Task: estimate the HSE06 hybrid DFT result for a random alloy of La0.75Y0.25VO4 (I41/amd).
Answer: gaps to the conduction edge at other points (near k = (0, 0, 0.19)) 4.68 eV

Q: What does HSE06 hybrid DFT give for a random alloy of MoS1.267Te0.733 (P63/mmc)?
A: The gaps to the conduction edge at other points (K) is 1.47 eV.

Task: estimate the HSE06 hybrid DFT result for a random alloy of Ti0.367Zr0.633S3 (P21/m).
Answer: gaps to the conduction edge at other points (near k = (0.22, 0, −0.02)) 1.92 eV, gaps to the conduction edge at other points (zone-boundary point k = (0.5, 0, −0.5)) 2.03 eV and gaps to the conduction edge at other points (zone-boundary point k = (0.5, 0, 0)) 2.04 eV

Task: estimate the HSE06 hybrid DFT result for a random alloy of Cu2ZnSi0.875Ge0.125S4 (Pmn21).
Answer: gaps to the conduction edge at other points (near k = (0, 0, 0.4)) 2.93 eV and gaps to the conduction edge at other points (near k = (0, 0.5, 0.34)) 3.06 eV

Q: What does HSE06 hybrid DFT give for a random alloy of GaSb0.622P0.378 (F-43m)?
A: The gaps to the conduction edge at other points (L) is 1.29 eV, the gaps to the conduction edge at other points (near k = (0.35, 0.35, 0.35)) is 1.46 eV and the gaps to the conduction edge at other points (near k = (0.85, 0, 0)) is 1.47 eV.